Computed values

When cubic Mo3Au (Fm-3m, cubic) is calculated with PBEsol (remark: doubtful: the cell and its end members may not have kept one structure), the mixing energy relative to Mo and Au in the Im-3m structure is 401.7 meV/atom.